Tl2HfCl6 (thallium hafnium chloride) (Fm-3m, No. 225) by r2SCAN+rVV10 -> wavenumber of the lowest optical phonon at the Γ point -26 cm-1, highest phonon frequency at Γ with the non-analytical term correction 346 cm-1
K3LiAu2P2 (C2/m) by r2SCAN+rVV10 -> wavenumber of the lowest optical phonon at the Γ point 48 cm-1, highest phonon frequency at Γ with the non-analytical term correction 528 cm-1
IrI2Cl (C2/m, No. 12) by r2SCAN+rVV10 -> wavenumber of the lowest optical phonon at the Γ point 60 cm-1, highest phonon frequency at Γ with the non-analytical term correction 289 cm-1
AlNaPo2 (I4/mcm, No. 140) by r2SCAN+rVV10 -> wavenumber of the lowest optical phonon at the Γ point 49 cm-1, highest phonon frequency at Γ with the non-analytical term correction 309 cm-1
MgNaBO3 (C2/c, No. 15) by r2SCAN+rVV10 -> wavenumber of the lowest optical phonon at the Γ point 85 cm-1, highest phonon frequency at Γ with the non-analytical term correction 1421 cm-1
AgAsS2 (C2/c, No. 15) by r2SCAN+rVV10 -> wavenumber of the lowest optical phonon at the Γ point 25 cm-1, highest phonon frequency at Γ with the non-analytical term correction 370 cm-1
Na3PS4 (sodium thiophosphate) (I-43m, No. 217) by r2SCAN+rVV10 -> wavenumber of the lowest optical phonon at the Γ point 81 cm-1, highest phonon frequency at Γ with the non-analytical term correction 557 cm-1, average frequency of the IR-active modes 94 cm-1
NaAsTe2 (R-3m, No. 166) by r2SCAN+rVV10 -> wavenumber of the lowest optical phonon at the Γ point 70 cm-1, highest phonon frequency at Γ with the non-analytical term correction 197 cm-1